First-principles data

Task: estimate the r²SCAN result for K<sub>3</sub>NdP<sub>2</sub>O<sub>8</sub> [P2<sub>1</sub>/m].
Answer: elastic constant (C11) 91.3 GPa, elastic constant (C12) 27.9 GPa, elastic constant (C13) 34.3 GPa, elastic constant (C22) 104 GPa, elastic constant (C23) 35.9 GPa and elastic constant (C33) 142 GPa

Q: What does r²SCAN give for Ti6SiTe2 [P-62m]?
A: The field gradient Vzz (Si) is -2.07 ×10²¹ V/m², the field gradient's asymmetry (Si) is 0.00, the field gradient Vzz (Te) is -2.01 ×10²¹ V/m² and the field gradient's asymmetry (Te) is 0.00.